DFT results

* SrZn(CN2)2 in Cmcm, #63, conduction electrons: r²SCAN with spin–orbit coupling thermopower at 600 K for a doping level of 1e+18 cm⁻³ -600 μV K⁻¹, thermopower at 600 K for a doping level of 1e+19 cm⁻³ -403 μV K⁻¹, thermopower at 600 K for a doping level of 1e+20 cm⁻³ -209 μV K⁻¹, thermopower at 600 K for a doping level of 1e+21 cm⁻³ -64 μV K⁻¹
* chromium ditelluride (CrTe2) in Pa-3, #205: DFT-r2SCAN mass density 6.721 g cm⁻³, nearest-neighbor distance averaged over all atoms 2.776 angstrom, lattice parameter a 6.721 angstrom, mean bond length at the Te site for 4-fold coordination 2.841 angstrom
* ZrCr2 in Cmcm, #63: DFT-r2SCAN interband imaginary permittivity ε″ at 3 eV 16, interband imaginary permittivity ε″ at 5 eV 10
* clinopyroxene CaFeSi2O6: r²SCAN+U mass density 3.64 g cm⁻³; vs expt.: density = 3.538 g/cm³ (hedenbergite)